{"formula": "tetragonal SnRu₂U₂", "sg": "No. 127", "xc": "DFT-r2SCAN", "magnetic moment per atom [Bohr magnetons per atom]": 0.7}
{"formula": "matlockite-type gadolinium oxychloride", "case": "+1.5% uniaxial strain along [001]", "xc": "DFT-r2SCAN", "magnetic moment per atom [Bohr magnetons per atom]": 2.3}
{"formula": "TaNb4C5", "sg": "I4/m", "xc": "DFT-r2SCAN", "magnetic moment per atom [Bohr magnetons per atom]": 0.0}
{"formula": "rhombohedral Mn₄VZr", "sg": "No. 160", "xc": "DFT-r2SCAN", "magnetic moment per atom [Bohr magnetons per atom]": 0.7}